Calculated properties

CuGe₃As₄ (Pmn2₁), P_As defect (site 1 of 3), 1/16 substitution; r2SCAN; average bond length at the dopant site (4 nearest neighbors): 2.341 Å; atomic volume change ΔΩ/Ω0: -0.997 %